Computed values

At the DFT (r2SCAN) level, rhombohedral Ni3Ge2S2 in R-3m, no. 166 shows a PDOS(EF) of nickel 3d orbitals per eV per atom of Ni of 0.81, a PDOS(EF) of germanium 4s orbitals per eV per atom of Ge of 0.16, a PDOS(EF) of germanium 4p orbitals per eV per atom of Ge of 0.18 and a PDOS(EF) of sulfur 3p orbitals per eV per atom of S of 0.39.

According to DFT (r2SCAN), orthorhombic Sr3Pd6Sb5 in Pmmn, no. 59 has a PDOS(EF) of strontium 4d orbitals per eV per atom of Sr of 0.33, a PDOS(EF) of palladium 4d orbitals per eV per atom of Pd of 0.29, a PDOS(EF) of antimony 5s orbitals per eV per atom of Sb of 0.022 and a PDOS(EF) of antimony 5p orbitals per eV per atom of Sb of 0.49.

At the r2SCAN+rVV10 level, monoclinic Y6Si2Te3Se in C2/m, no. 12 shows a PDOS(EF) of yttrium 4d orbitals per eV per atom of Y of 0.57, a PDOS(EF) of silicon 3p orbitals per eV per atom of Si of 0.095, a PDOS(EF) of tellurium 5s orbitals per eV per atom of Te of 0.003, a PDOS(EF) of tellurium 5p orbitals per eV per atom of Te of 0.077 and a PDOS(EF) of selenium 4p orbitals per eV per atom of Se of 0.051.

According to DFT (r2SCAN), monoclinic LaIr2Al3 in C2/m, no. 12 has a PDOS(EF) of lanthanum 5d orbitals per eV per atom of La of 0.58, a PDOS(EF) of lanthanum 4f orbitals per eV per atom of La of 0.077, a PDOS(EF) of iridium 5d orbitals per eV per atom of Ir of 0.38 and a PDOS(EF) of aluminum 3p orbitals per eV per atom of Al of 0.33.

At the DFT (r2SCAN) level, tetragonal BaPtSn2Ge in I4mm, no. 107 shows a PDOS(EF) of barium 5d orbitals per eV per atom of Ba of 0.20, a PDOS(EF) of platinum 5d orbitals per eV per atom of Pt of 0.19, a PDOS(EF) of tin 5s orbitals per eV per atom of Sn of 0.054, a PDOS(EF) of tin 5p orbitals per eV per atom of Sn of 0.25, a PDOS(EF) of germanium 4s orbitals per eV per atom of Ge of 0.017 and a PDOS(EF) of germanium 4p orbitals per eV per atom of Ge of 0.34.

According to DFT (r2SCAN), orthorhombic Mg8Pd2Pt in Immm, no. 71 has a PDOS(EF) of palladium 4d orbitals per eV per atom of Pd of 0.086 and a PDOS(EF) of platinum 5d orbitals per eV per atom of Pt of 0.14.

According to DFT (r2SCAN), hexagonal ThPtGa in P-62m, no. 189 has a PDOS(EF) of thorium 6d orbitals per eV per atom of Th of 0.48, a PDOS(EF) of thorium 5f orbitals per eV per atom of Th of 0.14, a PDOS(EF) of platinum 5d orbitals per eV per atom of Pt of 0.084, a PDOS(EF) of gallium 4s orbitals per eV per atom of Ga of 0.015 and a PDOS(EF) of gallium 4p orbitals per eV per atom of Ga of 0.20.

According to DFT (r2SCAN), orthorhombic Y5RuAg2 in Pbam, no. 55 has a PDOS(EF) of yttrium 4d orbitals per eV per atom of Y of 0.93, a PDOS(EF) of ruthenium 4d orbitals per eV per atom of Ru of 0.24 and a PDOS(EF) of silver 4d orbitals per eV per atom of Ag of 0.052.